Measurements on FeSi (P213) find a Debye temperature of 494 K (ε, powder, 300 to 850 K, from temperature dependence of Mössbauer absorption area, Mössbauer f-factor). According to HSE06+D3, ε-FeSi in P213 has a Debye temperature of 704 K.